First-principles data

According to PBEsol+DMFT, rhombohedral Sc₄PtNi₂Al intermetallic (R3̄m, no. 166) has an electronic heat capacity coefficient γ of 15.536 mJ/(mol K²).
According to PBEsol+DMFT at 600 K with a fixed double counting, CoSi2 (I4/mcm) has a magnetic ions' share of the states at the poorer edge of the gap by DMFT, taken as 0 if there is no gap or a wide band sets it of 0.00 % and an electronic heat capacity coefficient by DMFT of 2.94 mJ/(mol K²). In the lab, CoSi2 (Fm-3m) shows a Sommerfeld coefficient of 3.69 mJ/(mol K²) (low-temperature specific heat).
According to r²SCAN+rVV10, MgCd3Te4 (I-42m) has a vibrational entropy (50 K) of 77.6 J/(mol K), a vibrational entropy (100 K) of 165.6 J/(mol K), a vibrational entropy (200 K) of 285.6 J/(mol K), a vibrational entropy (298 K) of 360.8 J/(mol K), a vibrational entropy (600 K) of 497.6 J/(mol K) and a vibrational entropy (1000 K) of 599.2 J/(mol K).
At the PBEsol+DMFT level, orthorhombic SrNiAgSi₂ (strontium nickel silver silicide) (F222, no. 22) shows an electronic heat capacity coefficient γ of 7.645 mJ/(mol K²).